Ba<sub>2</sub>Ru<sub>3</sub>O<sub>9</sub> (space group I23) was studied in DFT-r2SCAN, where its D(E<sub>F</sub>) equals 0.12 per eV per atom.

Within r2SCAN shifted to the HSE06 gap, Cu<sub>4</sub>O<sub>3</sub> (space group I4<sub>1</sub>/amd) is found to have a calculated onset energy in excess of the band gap E<sub>g</sub> of 0.07 eV, a photon energy at which the direct absorption coefficient reaches 10 μm⁻¹ of 2.90 eV, a direct contribution to the absorption coefficient at 589 nm of 0.00 per μm and a maximum theoretical PV efficiency for a 0.5-micrometer-thick absorber (direct absorption only) of 10.9 %.

MgZn5SeTe5 (space group P3m1) was studied in PET-OMat-S (machine-learned potential), where its Hill-averaged shear modulus G<sub>H</sub> equals 18.76 GPa, its aggregate Young's modulus Y (VRH) equals 49.00 GPa, its elastic constant C<sub>11</sub> equals 73.71 GPa, its elastic constant C<sub>12</sub> equals 30.32 GPa, its elastic constant C<sub>13</sub> equals 23.68 GPa and its elastic constant C<sub>33</sub> equals 76.37 GPa.

GeGa<sub>4</sub>STe<sub>6</sub> (space group P-3m1) was studied in rVV10, where its lowest q = 0 optical phonon frequency ν<sub>opt</sub> (minus sign if imaginary) equals -167.0 cm^-1.

Within DFT-r2SCAN, C40 TaSi2 (space group P6222) is found to have a superconducting Tc (mu* = 0.10) of 0.72 K and a superconducting Tc (mu* = 0.16) of 0.00 K.

Within DFT-HSE06, KZnP (space group P6<sub>3</sub>/mmc) is found to have a calculated bandgap energy of 1.67 eV.

Within DFT-r2SCAN, MgCu<sub>2</sub>Ag (space group Pmmn) is found to have an interband ε<sub>2</sub> at 3 eV of 5.1 and an interband ε<sub>2</sub> at 5 eV of 3.3.

MnRuPdAl (space group F-43m) was studied in DFT-PBEsol (remark: not the ground state; without LO-TO splitting), where its highest-frequency Γ mode without LO–TO splitting equals 301 cm^-1.

Sr<sub>2</sub>ScTiO<sub>6</sub> (space group C2/m) was studied in DFT-HSE06, where its largest magnitude of the magnetisation integrated over one O-centred atomic sphere equals 0.18 μ_B.

Fe<sub>5</sub>NiRh<sub>2</sub> (space group I4/mmm) was studied in DFT-r2SCAN, where its G-modulus equals 88.9 GPa, its Young's modulus E equals 232 GPa, its transverse contraction ratio equals 0.31, its density equals 9.01 g/cm^3, its modulus of hydrostatic compression equals 198 GPa and its universal anisotropy index A^U equals 0.64.

Within HSE06 + spin-orbit coupling, p-type carriers in CuCdAlTe<sub>3</sub> (space group Cm) is found to have a Seebeck coefficient at 600 K and a carrier concentration of 1e+18 cm⁻³ of 527 uV/K, a Seebeck coefficient at 600 K and a carrier concentration of 1e+19 cm⁻³ of 334 uV/K, a Seebeck coefficient at 600 K and a carrier concentration of 1e+20 cm⁻³ of 171 uV/K and a Seebeck coefficient at 600 K and a carrier concentration of 1e+21 cm⁻³ of 57 uV/K.

ordered Ba<sub>0.5</sub>Ca<sub>0.5</sub>F<sub>2</sub> (space group Cmc2<sub>1</sub>) was studied in r2SCAN+rVV10, where its density equals 4.07 g/cm^3, its energy above the convex hull of competing phases equals 76 meV atom⁻¹ and its cohesive energy per atom equals 5.49 eV/atom.

Within DFT-r2SCAN, SrMnN<sub>2</sub> (space group P-1) is found to have a density of 4.36 g/cm^3 and a cohesive energy per atom of 4.39 eV/atom.

Li<sub>3</sub>AuS<sub>2</sub> (space group Ibam) was studied in DFT-r2SCAN, where its ion-clamped dielectric constant equals 5.04, its ionic contribution to the dielectric constant equals 4.10, its refractive index equals 2.25, its optical anisotropy Δn equals 0.068, its optical reflectivity at photon energies below E<sub>g</sub> equals 0.147 and its α<sub>el</sub> equals 14.1 Å³ per formula unit.

The (10-10) surface of Zr5GaSn3 (space group P63/mcm) (ending in Sn over Zr) was studied in DFT-r2SCAN, where its out-of-plane displacement of outer tin atoms (positive away from the slab centre) equals 0.03 angstrom.

SrCeO<sub>2</sub>I (space group Cmcm) was studied in r2SCAN+U, where its abs(C<sub>Q</sub>) for O equals 0.615 MHz, its frequency of the uppermost O NQR line equals 0.183 MHz, its I-site V<sub>zz</sub> equals -2.45 ×10²¹ V/m², its I quadrupolar asymmetry parameter η<sub>Q</sub> equals 0.12, its abs(C<sub>Q</sub>) for I equals 40.7 MHz and its frequency of the uppermost I NQR line equals 12.2 MHz.

Measurements on RuO2 (P42/mnm) find a highest zone-centre phonon of 716 cm⁻¹ (rutile, single crystal, B2g, highest of Raman-active modes only, Raman scattering). rutile-type ruthenium oxide was studied in DFT-PBEsol (remark: without LO-TO splitting), where its highest-frequency Γ mode without LO–TO splitting equals 715 cm^-1.

Within DFT-r2SCAN, NaPdUS3 (space group Cmcm) is found to have a ⟨V<sub>Bader</sub>⟩(Na) of 10.3 Å³, a ⟨V<sub>Bader</sub>⟩(Pd) of 19.6 Å³, a ⟨V<sub>Bader</sub>⟩(U) of 18.5 Å³ and a ⟨V<sub>Bader</sub>⟩(S) of 27.1 Å³.

MgCdSc<sub>3</sub>Ag (space group I4/mmm) was studied in DFT-r2SCAN, where its density equals 4.886 g/cm^3, its average distance from each atom to its closest neighbor equals 3.005 angstrom, its lattice parameter a equals 4.912 angstrom, its cell parameter along the c axis equals 21.38 angstrom, its average distance from Mg to its 14 nearest neighbors equals 3.257 angstrom and its average distance from Cd to its 14 nearest neighbors equals 3.260 angstrom.

Within r2SCAN+rVV10 shifted to the HSE06 gap, CsRb<sub>2</sub>InI<sub>4</sub> (space group P2/m) is found to have a refractive index approximately perpendicular to (001) at a wavelength of 589 nm of 1.94, a refractive index n along [010] at λ = 589 nm of 1.95 and a real part of the refractive index at 589 nm with the electric field 8° off the a axis of 1.95.

Within r2SCAN+rVV10, the (201) surface of Rb2TiTeS2 (space group Cmcm) is found to have a γ<sub>surf</sub> of 0.33 J m-2.

Within DFT-r2SCAN, MgScGaO<sub>4</sub> (space group Imma) is found to have a second-order elastic constant C<sub>44</sub> of 114 GPa, a second-order elastic constant C<sub>55</sub> of 108 GPa and a second-order elastic constant C<sub>66</sub> of 75.3 GPa.

As measured, bulk Ag2Se (P212121) has a band gap of 0.07 eV (approximate). The (010) surface of silver(I) selenide (space group Pnma) (film 9.6 angstroms in thickness) was studied in DFT-HSE06, where its calculated bandgap energy equals 1.57 eV.

Within DFT-HSE06, Cs2UI5Cl (space group I4mm) is found to have a calculated bandgap energy of 2.68 eV.